* monoclinic LuSeO3F [P2_1/m]: DFT-PBEsol volume of the conventional unit cell (Z = 2) 189.7 Å³, volume per atom 15.80 Å³
* trigonal PdNi2 [P-3m1]: WC (remark: doubtful: the cell isn't fully relaxed) unit-cell volume (3 atoms) 36.36 Å³, volume per atom 12.12 Å³
* orthorhombic Sc3PS2 [Immm]: PET-OMat-S (machine-learned potential) conventional cell volume 218.1 Å³, number of formula units Z 2, volume per atom 18.17 Å³
* orthorhombic Y2Sc5Zr [Pbam]: DFT (r2SCAN) volume of the conventional unit cell 426.7 Å³, number of atoms in the cell 16
* tetragonal KSe8 [I4/mmm]: DFT (r2SCAN) volume of the conventional unit cell 636.5 Å³, number of formula units Z 2, volume per atom 35.36 Å³
* orthorhombic K4PbI6 [Pbam]: SevenNet-l3i5 (machine-learned potential) unit-cell volume (Z = 2) 981.6 Å³, volume per atom 44.62 Å³
* Li4CrMn2P3 [C2/m]: DFT (r2SCAN) cell volume V (Z = 4) 596.0 Å³
* CsKH2Br4 [I422]: PET-MAD-S 1.6 (machine-learned potential) conventional cell volume 508.0 Å³, number of formula units Z 2